First-principles data

Compound	Symmetry	System	Method	Remark	Result	observed
Li3Sr2PaSe6	C2/m, monoclinic	-	r2SCAN+rVV10	-	average net Bader charge per Li atom 0.91 e; average net Bader charge per Sr atom 1.49 e; average net Bader charge per Pa atom 2.18 e; average net Bader charge per Se atom -1.31 e	-
LaY3S6	P21/m, monoclinic	conduction electrons	HSE06 + SOC	-	peak τ-scaled power factor σS²/τ at 300 K 3.9 ×10¹⁰ W/(m K² s); peak τ-scaled power factor σS²/τ at 600 K 9.4 ×10¹⁰ W/(m K² s); peak τ-scaled power factor σS²/τ at 900 K 14 ×10¹⁰ W/(m K² s)	-
ScZrRuIn	P4mm, tetragonal	-	GGA-PBEsol	-	V/N 19.0 A^3/atom	-
ZrVAl2	I4/mmm, tetragonal	-	r²SCAN	-	softest optical mode frequency at q = 0 (negative if unstable) 85.68 cm⁻¹; ρ_ph(300 K) in the ab plane 17.17 μΩ·cm; phonon contribution to the c-axis resistivity at 300 K 22.16 μΩ·cm; λ_ep 0.336; electronic mean free path ℓ at 300 K 8.596 nm	-
K2ScUTe4	P2/m, monoclinic	-	r2SCAN+rVV10	-	EFG tensor eigenvalue V_zz for Sc 0.46 ×10²¹ V/m²; (V_xx − V_yy)/V_zz at the Sc site 0.86; Sc quadrupolar coupling magnitude 2.47 MHz; Sc NQR frequency ν_NQR (highest line) 0.487 MHz	-
Y3ONS2	C2/m, monoclinic	-	r²SCAN	-	n(Y 4d) per atom summed over filled states 1.6; occupied Y 4d band centre relative to the VBM -2.82 eV; n(O 2p) per atom summed over filled states 4.9; occupied O 2p band centre relative to the VBM -2.83 eV; n(N 2p) per atom summed over filled states 4.1; occupied N 2p band centre relative to the VBM -0.89 eV	-
tin ditelluride	P-3m1, trigonal	-	optB86b-vdW	-	E_f -0.13 eV per atom	-
Ag3TiTe4	P-43m, cubic	-	r²SCAN	-	V/N 33.7 A^3/atom	-
8H hexagonal perovskite LiBa4Ta3O12	-	-	BLYP	-	static ε_r 63.6	LiBa4Ta3O12 (8H): static permittivity 28 (polycrystal, 298 K)
Cs2PbTe2	Ibam, orthorhombic	(001) biaxial strain, ε = +1.2%	HSE	-	V/N 52.8 A^3/atom	-
La8In2Bi	C2/m	-	r²SCAN	-	bulk modulus B_0 37 GPa	-
In2TiO5	Pnma	self-trapped electron	r²SCAN	no self-trapped carrier was found	trapping energy 0.00 eV	-
ZrTi2N4	Cmcm, orthorhombic	-	HSE06 + SOC	-	S_undoped(300 K) with DOS scattering -32 μV K⁻¹; S_undoped(600 K) with DOS scattering -49 μV K⁻¹; S_undoped(900 K) with DOS scattering -54 μV K⁻¹	-
Ti5Mo4	P-3m1, trigonal	(10-10) in-plane biaxial strain of +2.4%, no out-of-plane cell relaxation	HSE03	-	D(E) averaged from about 0.2 eV below to about 0.2 eV above E_F 0.911 states/eV per atom; E_strained − E_unstrained 21.00 meV atom⁻¹; average of the two in-plane principal stresses (tension taken as positive) 8.158 GPa	-
W5Mo4	I4/mmm, tetragonal	-	r²SCAN	-	elastic shear modulus 146 GPa; tensile modulus 378 GPa	-
AlP (001)/Pt interface	-	-	r2SCAN with HSE06 band edges	this method failed a lab check: a barrier's change between two contacts on one III–V crystal; this method failed a lab check: a barrier's change between two nitrides or other such compounds on Si or Ge	n-type barrier height 0.960 eV; p-type barrier height 1.30 eV	-